r2SCAN predicts that Ag2NiVS4 (P-42m) has a largest sphere-integrated spin magnetic moment of 0.77 μ_B.
r²SCAN+rVV10 gives Rb2PaUSe6 (Fm-3m) a largest sphere-integrated spin magnetic moment of 1.28 μ_B.